Computed values

ordered BaLa$_3$Te$_{1.5}$S$_{2.5}$ (space group Imm2, No. 44) was studied in r²SCAN (remark: doubtful: it includes the strain energy of another functional's geometry), where its energy of mixing from BaLa3Te4 and BaLa3S4 in the Cmmm structure equals 111.7 meV/atom.